Simulation summary

* Zn5Pd3Y2 (space group C2/c): r2SCAN volume of the unit cell 707.6 Å³, number of atoms in the cell 40
* Hf3P2S3 (space group P-62m): PET-OMat-S (machine-learned potential) conventional cell volume (Z = 1) 156.6 Å³
* ZrK2F6 (space group P-3m1): PBE volume of the unit cell (Z = 1) 153.7 Å³
* Fe2PtAl3 (space group P4/mmm): PET-OMat-S (machine-learned potential) volume of the unit cell (Z = 1) 75.94 Å³, volume per atom 12.66 Å³
* Al6GaSb7 (space group R3): r2SCAN+rVV10 volume of the conventional unit cell (hexagonal axes, Z = 3) 1221 Å³
* Lu2AsTe (space group P-6m2): PET-OMAD-S (machine-learned potential) cell volume V (16 atoms) 399.2 Å³
* Ti2CaSrO6 (space group Cmcm): r2SCAN cell volume V 462.4 Å³, number of formula units Z 4
* ZnS2 (space group Pnnm): HSE06 unit cell volume 108.8 Å³, number of atoms in the cell 6